First-principles data

Formula; Space group; System; Theory; Lattice thermal conductivity along the a axis within a single 100 nm grain [W/mK]; Intragrain lattice thermal conductivity along b for a grain size of 100 nm [W/mK]; Intragranular κ_lat along the c axis (grain size 100 nm) [W/mK]
Zr2Pd2GaSb; I-42d; temperature: 300 K; r²SCAN; 6.7; 6.7; 6.2
BaHo2CuO5; Pnma; at 600 K; r²SCAN; 2.0; 2.3; 1.7
Sr3IrO6; R-3; temperature: 300 K; r²SCAN; 3.4; 3.4; 2.8
Cu2CdSiTe2Se2; Fmm2; temperature: 300 K; r²SCAN+rVV10; 2.0; 1.8; 1.3
BaTiTeO6; P312; at 300 K; r²SCAN; 4.5; 4.5; 2.2
CuRhAsO6; P-31c; temperature: 600 K; r²SCAN; 4.0; 4.0; 2.5
Nb2Se9; P-1; temperature: 300 K; r²SCAN+rVV10; 1.0; 0.84; 0.82
K2MgF4; I4/mmm; temperature: 300 K; r²SCAN; 4.1; 4.1; 1.7
SrCa2WO6; R3; temperature: 600 K; r²SCAN; 1.8; 1.8; 1.6
double perovskite NaLa2OsO6; -; temperature: 300 K; r²SCAN; 2.3; 2.1; 2.2
AgMg2InS4; I-42m; at 300 K; r²SCAN; 2.4; 2.4; 1.3
K2Co(CO3)2·4H2O; P21/c; temperature: 300 K; r²SCAN+U+rVV10; 0.92; 1.1; 1.1